Calculated properties

At the r²SCAN level, CaY4ReIr2AlH24 (R3m) shows an energy relative to the most stable decomposition products of 14 meV/atom and a cohesion energy of 3.57 eV per atom.